HSE06 predicts that K2NbI4Br2 (C2/m) has a magnitude of the largest Nb magnetic moment within atomic spheres of 0.69 Bohr magnetons. HSE06 predicts that O24VZr11 (P1) has a magnitude of the largest V magnetic moment within atomic spheres of 0.76 Bohr magnetons. HSE06 gives Cr3Li2O14P4 (P-1) a magnitude of the largest Cr magnetic moment within atomic spheres of 3.15 Bohr magnetons. HSE06 gives CaCrMg14O16 (Pmmm) a magnitude of the largest Cr magnetic moment within atomic spheres of 3.08 Bohr magnetons. HSE06 gives Co2IrO6 (P4_2/mnm) a magnitude of the largest Ir magnetic moment within atomic spheres of 0.31 Bohr magnetons and a magnitude of the largest O magnetic moment within atomic spheres of 0.17 Bohr magnetons. HSE06 predicts that CoITe (Pmmn) has a magnitude of the largest Co magnetic moment within atomic spheres of 0.88 Bohr magnetons. HSE06 predicts that CaF5Ni (P2_1/c) has a magnitude of the largest Ni magnetic moment within atomic spheres of 0.85 Bohr magnetons. HSE06 predicts that KMoO7P2 (P2_1/c) has a magnitude of the largest Mo magnetic moment within atomic spheres of 1.73 Bohr magnetons. HSE06 predicts that Ba2F9Zn2 (Pnma) has a magnitude of the largest F magnetic moment within atomic spheres of 0.19 Bohr magnetons and a magnitude of the largest Zn magnetic moment within atomic spheres of 0.16 Bohr magnetons. HSE06 predicts that CuLiO9P3 (P-1) has a magnitude of the largest Cu magnetic moment within atomic spheres of 0.81 Bohr magnetons. HSE06 predicts that Ba4Co3O12Y (Cm) has a magnitude of the largest Co magnetic moment within atomic spheres of 1.68 Bohr magnetons and a magnitude of the largest O magnetic moment within atomic spheres of 0.18 Bohr magnetons. HSE06 gives CuB2S4O16 (P-1) a magnitude of the largest Cu magnetic moment within atomic spheres of 0.81 Bohr magnetons. HSE06 predicts that NiO8V3 (C2) has a magnitude of the largest Ni magnetic moment within atomic spheres of 1.67 Bohr magnetons and a magnitude of the largest V magnetic moment within atomic spheres of 0.68 Bohr magnetons. HSE06 gives AgBr6Rb2Ru (C2/m) a magnitude of the largest Ru magnetic moment within atomic spheres of 0.81 Bohr magnetons. HSE06 predicts that Cr3F9Rb (P6/mmm) has a magnitude of the largest Cr magnetic moment within atomic spheres of 2.72 Bohr magnetons. HSE06 predicts that Cl6MnSrTl2 (R-3) has a magnitude of the largest Mn magnetic moment within atomic spheres of 4.49 Bohr magnetons. HSE06 predicts that BFeO4Zn (Pmc2_1) has a magnitude of the largest Fe magnetic moment within atomic spheres of 3.98 Bohr magnetons. HSE06 predicts that F10Fr4Mn3 (I4/mmm) has a magnitude of the largest Mn magnetic moment within atomic spheres of 4.33 Bohr magnetons. HSE06 predicts that Ba3LaO12Ti4 (P4/mmm) has a magnitude of the largest Ti magnetic moment within atomic spheres of 0.18 Bohr magnetons. HSE06 gives AuCl5Fe (P-1) a magnitude of the largest Fe magnetic moment within atomic spheres of 3.88 Bohr magnetons, a magnitude of the largest Au magnetic moment within atomic spheres of 0.24 Bohr magnetons and a magnitude of the largest Cl magnetic moment within atomic spheres of 0.19 Bohr magnetons. HSE06 predicts that Ni2S3 (R-3c) has a magnitude of the largest Ni magnetic moment within atomic spheres of 1.06 Bohr magnetons. HSE06 predicts that B2CoO16S4 (P2_1/c) has a magnitude of the largest Co magnetic moment within atomic spheres of 2.66 Bohr magnetons. HSE06 predicts that alpha-Cu2O7P2 has a magnitude of the largest Cu magnetic moment within atomic spheres of 0.79 Bohr magnetons. HSE06 gives Cu2OCl2 (Fddd) a magnitude of the largest Cu magnetic moment within atomic spheres of 0.68 Bohr magnetons and a magnitude of the largest Cl magnetic moment within atomic spheres of 0.12 Bohr magnetons. Measurements on Cu2OCl2 (Fddd) find an ordered moment of 0.64 μB (for Cu, powder neutron diffraction). HSE06 predicts that Cr2K2O6Sn (C2/m) has a magnitude of the largest Cr magnetic moment within atomic spheres of 2.51 Bohr magnetons. HSE06 gives K2O4Os (C2/m) a magnitude of the largest Os magnetic moment within atomic spheres of 0.71 Bohr magnetons and a magnitude of the largest O magnetic moment within atomic spheres of 0.18 Bohr magnetons. HSE06 gives TlMnPuCl6 (P-31c) a magnitude of the largest Pu magnetic moment within atomic spheres of 4.71 Bohr magnetons and a magnitude of the largest Mn magnetic moment within atomic spheres of 4.50 Bohr magnetons. HSE06 gives FeVO4·H2O (P-1) a magnitude of the largest Fe magnetic moment within atomic spheres of 4.03 Bohr magnetons. HSE06 gives KO5PU (C2/c) a magnitude of the largest U magnetic moment within atomic spheres of 1.62 Bohr magnetons. HSE06 gives Ag3GeBr2F6 (C2/m) a magnitude of the largest Ag magnetic moment within atomic spheres of 0.36 Bohr magnetons and a magnitude of the largest Br magnetic moment within atomic spheres of 0.15 Bohr magnetons. HSE06 gives Ba2Cr2F11K (I4/mmm) a magnitude of the largest Cr magnetic moment within atomic spheres of 2.40 Bohr magnetons. HSE06 predicts that CeN6Na3U2 (C2/m) has a magnitude of the largest U magnetic moment within atomic spheres of 0.90 Bohr magnetons.